Simulation summary

Calculations on TiWCo9Cu (R3m, No. 160) with DFT-PBEsol yield a S-wave velocity of the polycrystalline material of 3.150 km s⁻¹ and a Θ_D (elastic) of 471.0 K. With PET-MAD-S 1.6 (machine-learned potential), we obtain for Ta4Nb3W3 (Amm2, No. 38) a S-wave velocity of the polycrystalline material of 1.883 km s⁻¹ and a Θ_D (elastic) of 243.0 K. Calculations on CoNi3 (I4/mmm, No. 139) with DFT-r2SCAN yield a S-wave velocity of the polycrystalline material of 3.384 km s⁻¹ and a Θ_D (elastic) of 512.1 K. Calculations on Ba2AuP (R-3m, No. 166) with DFT-PBEsol yield a S-wave velocity of the polycrystalline material of 1.579 km s⁻¹ and a Θ_D (elastic) of 160.3 K. With DFT-r2SCAN, we obtain for LuZrSi2 (Amm2) (on the lattice of YLuSi2) a S-wave velocity of the polycrystalline material of 2.995 km s⁻¹ and a Θ_D (elastic) of 357.8 K. With PET-OMat-S (machine-learned potential), we obtain for La3PuBr12 (P-6) a S-wave velocity of the polycrystalline material of 1.583 km s⁻¹ and a Θ_D (elastic) of 165.7 K. Calculations on LaCeIr2Ga6 (Amm2, No. 38) with MACE-MPA-0 (machine-learned potential) yield a S-wave velocity of the polycrystalline material of 1.639 km s⁻¹ and a Θ_D (elastic) of 202.9 K. With rigid-ion Morse (force field), we obtain for Mg4SiGeO8 (F-43m) a S-wave velocity of the polycrystalline material of 4.816 km s⁻¹ and a Θ_D (elastic) of 740.6 K. Calculations on ZrTi2Nb6 (Fmmm, No. 69) with PET-OMat-S (machine-learned potential) yield a S-wave velocity of the polycrystalline material of 1.287 km s⁻¹ and a Θ_D (elastic) of 164.9 K. Calculations on Ru3As10P2 (P-1) with DFT-PBEsol yield a S-wave velocity of the polycrystalline material of 3.394 km s⁻¹ and a Θ_D (elastic) of 426.6 K. With DFT-PBEsol, we obtain for Co7Ni2 (P-31m) a S-wave velocity of the polycrystalline material of 3.563 km s⁻¹ and a Θ_D (elastic) of 542.0 K. Calculations on Mo6SnPt (Pm-3, No. 200) with PET-OMAD-S (machine-learned potential) yield a S-wave velocity of the polycrystalline material of 3.141 km s⁻¹ and a Θ_D (elastic) of 417.1 K.